DFT results

Task: estimate the SevenNet-l3i5 (machine-learned potential) result for Sr$_{3}$Pb$_{5}$O$_{8}$ (space group No. 107).
Answer: volume 20.0 Å^3/atom

Q: What does r²SCAN give for Nd8CoGa3 (space group P63mc)?
A: The site-projected moment m(Co), neglecting 4f moments is 1.10 μ_B.

Q: What does r²SCAN give for hexagonal Sc$_{3}$In (remark: metallic, and in good metals electrons carry most of the heat)?
A: The carrier thermal conductivity LσT at 300 K calculated with PBEsol is 15 W/(m·K), the ratio of bulk modulus to shear modulus is 1.58, the longitudinal sound velocity is 5.27 km/s, the sound velocity v$_{T}$ (shear mode) is 3.09 km/s, the v$_{m}$ is 3.42 km/s, the Debye temperature T$_{D}$ is 358 K and the minimum lattice thermal conductivity is 0.78 W/(m·K).
When it is measured, the Debye temperature is 343 K (from elastic constants, sound velocity).

Q: What does r²SCAN give for Ca$_{2}$Al$_{3}$GaTe$_{8}$ (space group No. 5)?
A: The mass per unit volume is 4.292 g/cm^3, the mean nearest-neighbour (NN) spacing is 2.695 Å, the unit-cell parameter a is 10.05 Å, the unit-cell edge length b is 9.599 Å, the c-axis length is 10.04 Å and the β (conventional cell) is 90.01 °.

Task: estimate the MACE-MPA-0 (machine-learned potential) result for Hf4TaW3Si4 (space group I-42m) (-2.25% biaxial strain in the (001) plane, other dimensions held).
Answer: lowest q = 0 optical phonon frequency ν$_{opt}$ (minus sign if imaginary) -71.64 cm⁻¹

Task: estimate the r²SCAN result for Y$_{5}$Pd$_{4}$Ag (space group No. 123).
Answer: interband part of Im ε(ω) at a photon energy of 3 eV 4.9 and interband part of Im ε(ω) at a photon energy of 5 eV 10

Q: What does r²SCAN give for ScNiZn4 (space group Pmma)?
A: The elastic stiffness constant C$_{11}$ is 110 GPa, the elastic stiffness constant C$_{12}$ is 95.0 GPa, the elastic stiffness constant C$_{13}$ is 88.7 GPa, the elastic stiffness constant C$_{22}$ is 154 GPa, the elastic stiffness constant C$_{23}$ is 63.2 GPa and the elastic stiffness constant C$_{33}$ is 166 GPa.

Q: What does PET-OMat-S (machine-learned potential) give for YInSc$_{2}$Te$_{2}$ (space group No. 99) ((001)-plane biaxial strain: +1.6%)?
A: The lowest q = 0 optical phonon frequency ν$_{opt}$ (minus sign if imaginary) is 22.29 cm⁻¹.

Q: What does r2SCAN+rVV10 with HSE06 band edges give for Mo0.5W0.5Te2 on MoS2?
A: The barrier height for electrons going from MoS$_{2}$ to Mo$_{0.5}$W$_{0.5}$Te$_{2}$ is 0.470 eV.

Q: What does r²SCAN give for Y$_{2}$Ir$_{3}$ZnSi$_{4}$ (space group No. 115)?
A: The Y 4d projected DOS at the Fermi level (states/eV per Y atom) is 0.58, the Ir 5d projected DOS at the Fermi level (states/eV per Ir atom) is 0.51, the Zn 3d projected DOS at the Fermi level (states/eV per Zn atom) is 0.021 and the Si 3p projected DOS at the Fermi level (states/eV per Si atom) is 0.31.

Task: estimate the r2SCAN+rVV10 result for Tl2CrNp2S6 (space group C2/m).
Answer: local magnetic moment on Cr 2.88 μ_B

Task: estimate the r2SCAN+U with the gap of HSE06, with independent particles result for AlV$_{7}$O$_{16}$ (space group No. 15) (gap: HSE06, wavelength: 365, period: 100, width: 30, height: 150).
Answer: index of refraction of the film at 365 nm 2.95 and optical constant k of the film at 365 nm 0.27

Q: What does r²SCAN give for Mg$_{2}$Hf$_{2}$Ir$_{3}$ (space group No. 166)?
A: The average net Bader charge per Mg atom is 1.54 e, the average net Bader charge per Hf atom is 1.72 e and the average net Bader charge per Ir atom is -2.18 e.

Q: What does r²SCAN give for SrIrPdGaSn (space group No. 129)?
A: The Sr 4d projected DOS at the Fermi level (states/eV per Sr atom) is 0.44, the Ir 5d projected DOS at the Fermi level (states/eV per Ir atom) is 0.31, the Pd 4d projected DOS at the Fermi level (states/eV per Pd atom) is 0.29, the Ga 4s projected DOS at the Fermi level (states/eV per Ga atom) is 0.050, the Ga 4p projected DOS at the Fermi level (states/eV per Ga atom) is 0.85 and the Sn 5s projected DOS at the Fermi level (states/eV per Sn atom) is 0.061.

Q: What does r²SCAN give for Ta3VC2As2 (space group P3m1)?
A: The CIE L* is 77, the a* coordinate in CIELAB color space is 1, the CIE 1976 b* coordinate is 6 and the CIELAB chroma C* is 7.

Q: What does M06 give for SrAl2C2 (space group P-3m1) (-1% biaxial strain in the (0001) plane)?
A: The calculated band-gap energy is 1.90 eV.